Calculated properties

Crystal & Space group & Theory & Net magnetic moment [μB/formula unit] \\
\hline
CeMoO$_{4}$Cl & No. 7 & MS2 & 1.00 \\
HfFeP & No. 62 & PBE & 0.00 \\